First-principles data

* K4Np3PuSe8 (R-3m, no. 166): r2SCAN+rVV10 formation energy relative to the convex hull 0.0 meV/atom, cohesive energy per atom 4.56 eV per atom, volumetric mass density 5.99 g/cm^3
* C22H22CuN8O4 (P-1, no. 2): r2SCAN+rVV10 formation energy relative to the convex hull 243 meV/atom, cohesive energy per atom 4.95 eV per atom, volumetric mass density 1.60 g/cm^3
* NiScF5 (C2/c, no. 15): r2SCAN+U formation energy relative to the convex hull 44 meV/atom, volumetric mass density 3.69 g/cm^3
* layered perovskite K2La2Ti3O10: r²SCAN formation energy relative to the convex hull 0.0 meV/atom, cohesive energy per atom 6.38 eV per atom, volumetric mass density 4.89 g/cm^3
* ordered Ge0.0625Si0.9375 (P1, no. 1): r²SCAN formation energy relative to the convex hull 2 meV/atom, cohesive energy per atom 4.62 eV per atom, volumetric mass density 2.52 g/cm^3
* VOF2 (P1, no. 1): r2SCAN+U formation energy relative to the convex hull 31 meV/atom, volumetric mass density 3.50 g/cm^3 [experiment: VOF2 (phase not stated): density 3.396 g/cm³ (293 K, pycnometry)]
* CsHg2S2Cl (Pmmn, no. 59): r2SCAN+rVV10 formation energy relative to the convex hull 108 meV/atom, cohesive energy per atom 2.45 eV per atom, volumetric mass density 5.69 g/cm^3, SOC-corrected formation energy -0.840 eV per atom
* C4H5N3I2 (P-1, no. 2): r2SCAN+rVV10 formation energy relative to the convex hull 389 meV/atom, cohesive energy per atom 4.16 eV per atom, volumetric mass density 2.99 g/cm^3, SOC-corrected formation energy 0.116 eV per atom
* C17H16F2O2 (P-1, no. 2): r2SCAN+rVV10 formation energy relative to the convex hull 174 meV/atom, cohesive energy per atom 5.04 eV per atom, volumetric mass density 1.40 g/cm^3
* CsMnTiS3 (P-1): r²SCAN formation energy relative to the convex hull 61 meV/atom, cohesive energy per atom 4.35 eV per atom, volumetric mass density 3.81 g/cm^3
* MnTi2O5 (C2/c): r2SCAN+U formation energy relative to the convex hull 35 meV/atom, volumetric mass density 4.34 g/cm^3
* Ag3CoCl2F6 (P-1, no. 2): r2SCAN+U formation energy relative to the convex hull 36 meV/atom, volumetric mass density 4.97 g/cm^3
* K3MoF8 (C2/c, no. 15): r2SCAN+U formation energy relative to the convex hull 0.0 meV/atom, volumetric mass density 3.21 g/cm^3
* Cs3CeHo2Te6 (C2/m, no. 12): r2SCAN+rVV10 (remark: 4f levels left out) formation energy relative to the convex hull 4 meV/atom, volumetric mass density 5.71 g/cm^3, total magnetic moment without the Ho 4f contribution 0.00 μB per formula unit
* Rb2Hg2CdSe4 (C2/m, no. 12): r2SCAN+rVV10 formation energy relative to the convex hull 44 meV/atom, cohesive energy per atom 2.47 eV per atom, volumetric mass density 6.32 g/cm^3, SOC-corrected formation energy -0.776 eV per atom
* Na3Y2ScSe6 (C2/m): r2SCAN+rVV10 formation energy relative to the convex hull 7 meV/atom, cohesive energy per atom 4.65 eV per atom, volumetric mass density 4.35 g/cm^3
* ordered Cd0.2Zn0.8Se (P3m1, no. 156): r²SCAN formation energy relative to the convex hull 20 meV/atom, cohesive energy per atom 2.77 eV per atom, volumetric mass density 5.34 g/cm^3
* Tl2CrZr2S6 (C2/m): r²SCAN formation energy relative to the convex hull 26 meV/atom, cohesive energy per atom 4.64 eV per atom, volumetric mass density 5.15 g/cm^3, SOC-corrected formation energy -1.268 eV per atom
* mottramite (PbCuVO4(OH)): r2SCAN+U formation energy relative to the convex hull 0.0 meV/atom, volumetric mass density 6.21 g/cm^3, SOC-corrected formation energy -1.637 eV per atom [experiment: density 5.9 g/cm³ (mottramite)]
* C10H4Cl8N2Zn (P42nm, no. 102): r2SCAN+rVV10 formation energy relative to the convex hull 176 meV/atom, cohesive energy per atom 4.57 eV per atom, volumetric mass density 2.09 g/cm^3
* NaPdUS3 (Cmcm, no. 63): r²SCAN formation energy relative to the convex hull 56 meV/atom, cohesive energy per atom 4.61 eV per atom, volumetric mass density 5.94 g/cm^3, SOC-corrected formation energy -1.366 eV per atom
* BaBiBS4 (C2/m, no. 12): r²SCAN formation energy relative to the convex hull 0.0 meV/atom, cohesive energy per atom 4.30 eV per atom, volumetric mass density 4.50 g/cm^3, SOC-corrected formation energy -1.070 eV per atom
* SrYGaS4 (P21/m): r²SCAN formation energy relative to the convex hull 83 meV/atom, cohesive energy per atom 4.78 eV per atom, volumetric mass density 3.74 g/cm^3
* Ce2InBr8 (C2/m, no. 12): r2SCAN+U formation energy relative to the convex hull 105 meV/atom, volumetric mass density 4.55 g/cm^3